Simulation summary

Task: estimate the r2SCAN+rVV10 result for Rb4K3LiBr8 [R-3m].
Answer: energy above hull (E_hull) 40 meV per atom, cohesive energy per atom 3.14 eV/atom and D_calc 3.22 g/cm³

Task: estimate the r2SCAN+U result for Mn3(AsO4)2 [P21/c].
Answer: energy above hull (E_hull) 0.0 meV per atom and D_calc 4.32 g/cm³

Q: What does DFT-r2SCAN give for La4Al2O9 [P21/c]?
A: The energy above hull (E_hull) is 15 meV per atom, the cohesive energy per atom is 6.86 eV/atom and the D_calc is 5.31 g/cm³.

Q: What does r2SCAN+rVV10 give for Rb3Mg2SnCl9 [P-3m1]?
A: The energy above hull (E_hull) is 33 meV per atom, the cohesive energy per atom is 3.49 eV/atom, the D_calc is 3.01 g/cm³ and the formation energy with SOC is -2.066 eV/atom.

Q: What does DFT-r2SCAN give for Pb6Sb2O13 [Imm2]?
A: The energy above hull (E_hull) is 0.0 meV per atom, the cohesive energy per atom is 4.16 eV/atom, the D_calc is 8.97 g/cm³ and the formation energy with SOC is -1.262 eV/atom.

Q: What does DFT-r2SCAN give for GaZrF5 [P21/c]?
A: The energy above hull (E_hull) is 90 meV per atom, the cohesive energy per atom is 5.20 eV/atom and the D_calc is 4.25 g/cm³.

Task: estimate the r2SCAN+rVV10 result for TlAsTe2 [R3m].
Answer: energy above hull (E_hull) 23 meV per atom, cohesive energy per atom 2.72 eV/atom, D_calc 7.30 g/cm³ and formation energy with SOC -0.090 eV/atom

Task: estimate the r2SCAN+rVV10 result for Tl3InPu2Te6 [C2/m].
Answer: energy above hull (E_hull) 54 meV per atom, cohesive energy per atom 3.48 eV/atom, D_calc 7.92 g/cm³ and formation energy with SOC -0.751 eV/atom

Task: estimate the r2SCAN+rVV10 result for AgN2HO6 [C2/c].
Answer: energy above hull (E_hull) 33 meV per atom, cohesive energy per atom 3.61 eV/atom and D_calc 3.48 g/cm³

Task: estimate the r2SCAN+U result for InPuO4(OH)2 [P-1].
Answer: energy above hull (E_hull) 143 meV per atom and D_calc 6.57 g/cm³

Q: What does r2SCAN+rVV10 give for KLa2Cl7 [Cmmm]?
A: The energy above hull (E_hull) is 120 meV per atom, the cohesive energy per atom is 4.51 eV/atom and the D_calc is 2.78 g/cm³.

Task: estimate the r2SCAN+rVV10 result for TiO(IO3)2 [Cmc21].
Answer: energy above hull (E_hull) 8 meV per atom, cohesive energy per atom 3.99 eV/atom, D_calc 4.66 g/cm³ and formation energy with SOC -1.205 eV/atom

Task: estimate the r2SCAN+U result for LiCoMnO4 [Imma].
Answer: energy above hull (E_hull) 0.0 meV per atom and D_calc 4.73 g/cm³

Q: What does DFT-r2SCAN give for KEuBeF6 [P21/m]?
A: The energy above hull (E_hull) is 0.0 meV per atom, the cohesive energy per atom is 5.01 eV/atom and the D_calc is 4.26 g/cm³.

Task: estimate the r2SCAN+rVV10 result for CsNaGe2Br6 [C2/c].
Answer: energy above hull (E_hull) 58 meV per atom, cohesive energy per atom 2.98 eV/atom and D_calc 3.77 g/cm³

Task: estimate the r2SCAN+rVV10 result for Fr2PaCl6 [P-3m1].
Answer: energy above hull (E_hull) 0.0 meV per atom, D_calc 4.95 g/cm³ and formation energy with SOC -2.407 eV/atom